Calculated properties

compound, symmetry, method, result
Ga5P3Sb2, Imm2, DFT-PBEsol, Voigt–Reuss–Hill shear modulus 42.21 GPa; Young's modulus (Voigt–Reuss–Hill average) 104.9 GPa; VRH Poisson's ratio 0.243; empirically estimated Vickers hardness 6.374 GPa; aggregate compressional wave velocity VP 5.030 km s⁻¹
AuCu4In, P3m1, PET-OMAD-S (machine-learned potential), Voigt–Reuss–Hill shear modulus 31.12 GPa; Young's modulus (Voigt–Reuss–Hill average) 86.06 GPa; c11 153.8 GPa; c12 117.2 GPa; c13 92.17 GPa; c33 192.0 GPa